When YScAlN3 (space group Imm2) is calculated with SevenNet-l3i5+D3(BJ) (machine-learned potential), the volume of the conventional unit cell (12 atoms) is 138.1 Å³ and the volume per atom is 11.51 Å³. We ran GFN1-xTB (tight binding) on Al2GaP2As (space group P3m1, No. 156) and found that its cell volume V is 131.3 Å³ and its number of formula units Z is 1. When MnRhTiO6 (space group P-31c) is calculated with r2SCAN+U, the volume of the unit cell is 176.6 Å³, the number of formula units Z is 2 and the volume per atom is 9.810 Å³. When Ti3NdSb4 (space group Fmmm, No. 69) is calculated with GGA-PBE, the unit cell volume (Z = 8) is 1441 Å³. When TbPO4 (space group I41/amd) is calculated with PBE+D3, the unit cell volume (24 atoms) is 292.3 Å³. When Ga3AlP2As2 (space group Cm, No. 8) is calculated with GGA-PBE, the volume of the conventional unit cell is 358.3 Å³ and the number of formula units Z is 2. When YB3O6 (space group Ibam, No. 72) is calculated with r2SCAN+rVV10, the volume of the unit cell (40 atoms) is 388.4 Å³ and the volume per atom is 9.710 Å³. We ran GGA-PBE on NaGaO2 (space group Pna21) and found that its unit cell volume (Z = 4) is 219.0 Å³ and its volume per atom is 13.69 Å³. We ran MS1 on TiTaCN (space group P-6m2, No. 187) and found that its unit cell volume (8 atoms) is 85.88 Å³. When radtkeite (Hg3S2ICl) is calculated with r2SCAN+rVV10, the cell volume V (56 atoms) is 1577 Å³. We ran r2SCAN+rVV10 on VNbN (space group P4/nmm, No. 129) and found that its cell volume is 70.59 Å³ and its number of formula units Z is 2. When TiCaN2 (space group R-3m, No. 166) is calculated with r²SCAN, the unit cell volume (hexagonal axes, Z = 3) is 138.1 Å³ and the volume per atom is 11.51 Å³. We ran r2SCAN0 on Na3LuF6 (space group R3) and found that its volume of the conventional unit cell (hexagonal axes, 30 atoms) is 418.5 Å³ and its volume per atom is 13.95 Å³. When SnIn5 (space group Cmmm, No. 65) is calculated with GGA-PBEsol, the unit cell volume is 309.0 Å³, the number of atoms in the cell is 12 and the volume per atom is 25.75 Å³. We ran Vashishta (force field) on zinc-blende InP (space group F-43m) and found that its volume of the conventional unit cell (Z = 4) is 202.1 Å³ and its volume per atom is 25.26 Å³. We ran PET-OMAD-S (machine-learned potential) on TaTiGe2Si2 (space group F222, No. 22) and found that its volume of the unit cell (Z = 4) is 357.1 Å³. We ran r²SCAN on NiTi2 (space group Fd-3m, No. 227) and found that its unit cell volume is 1420 Å³ and its number of atoms in the cell is 96. We ran rSCAN on Mo3V (space group Fm-3m, No. 225) and found that its volume of the conventional unit cell is 239.7 Å³ and its number of formula units Z is 4. When CdNa2SiSe4 (space group I-42m, No. 121) is calculated with LDA, the unit-cell volume (16 atoms) is 354.1 Å³ and the volume per atom is 22.13 Å³. When CsAcTe2 (space group P63/mmc) is calculated with HSE, the unit cell volume (8 atoms) is 370.6 Å³ and the volume per atom is 46.33 Å³. We ran GGA-PBE on NiCoSi4 (space group Imma, No. 74) and found that its cell volume is 624.1 Å³, its number of atoms in the cell is 48 and its volume per atom is 13.00 Å³. We ran GGA-PBEsol on CaCu2In (space group P4/mmm) and found that its unit cell volume (4 atoms) is 74.08 Å³. We ran r²SCAN on Zr3SnPb2O9 (space group P-3m1, No. 164) and found that its cell volume V is 217.4 Å³ and its number of atoms in the cell is 15. When Pt3NiLa4Si4 (space group C2, No. 5) is calculated with vdW-DF3-opt2, the unit cell volume (24 atoms) is 516.4 Å³ and the volume per atom is 21.52 Å³.